Calculations on Mg2TiO4 (P4122) with r2SCANh yield a cell volume of 297.6 Å³ and a number of formula units Z of 4.
With DFT (PBE), we obtain for TiRuPtSi2 (I-4m2) a cell volume of 153.5 Å³ and a number of atoms in the cell of 10.
With rev-vdW-DF2, we obtain for TiSn2S3Se3 (P3m1) a cell volume (9 atoms) of 209.7 Å³ and a volume per atom of 23.30 Å³.
Calculations on ScPd5Sb (P4/mmm) with PBEsol+SOC yield a cell volume of 117.2 Å³ and a number of formula units Z of 1.
With r2SCAN+D3(BJ)-ATM, we obtain for CrB-type YSi a cell volume (Z = 4) of 171.8 Å³ and a volume per atom of 21.47 Å³.
With PBE+D3, we obtain for Al6N5P (P3m1) a cell volume of 141.3 Å³ and a number of atoms in the cell of 12.
With vdW-DF2, we obtain for H2Ba2SOI2 (Cm) a cell volume (16 atoms) of 464.0 Å³.
With rVV10, we obtain for PbTiO3 (P4mm) a cell volume (5 atoms) of 67.45 Å³.
With DFT (r2SCAN), we obtain for Sc4BSeS2 (I-4m2) a cell volume of 285.9 Å³ and a number of atoms in the cell of 16.
Calculations on VCoB5 (P-3m1) with DFT (r2SCAN) yield a cell volume (Z = 2) of 109.2 Å³.
With DFT (r2SCAN), we obtain for In2AlSb3 (P3m1) a cell volume of 199.2 Å³ and a number of atoms in the cell of 6.
With hybrid DFT (HSE06), we obtain for Nb4W5 (P-3m1) a cell volume of 149.0 Å³ and a number of formula units Z of 1.
Calculations on InBN2 (R3m) with DFT (PBE) yield a cell volume (hexagonal axes) of 129.2 Å³ and a number of formula units Z of 3.
Calculations on MgPd5In2 (I4/mmm) with DFT (PBEsol) yield a cell volume (16 atoms) of 256.8 Å³.
With DFT (r2SCAN), we obtain for YCu2As2 (P-3m1) a cell volume of 92.90 Å³, a number of atoms in the cell of 5 and a volume per atom of 18.58 Å³.
Calculations on TaNbCN (P3m1) with PET-OMAD-S (machine-learned potential) yield a cell volume (Z = 1) of 43.89 Å³.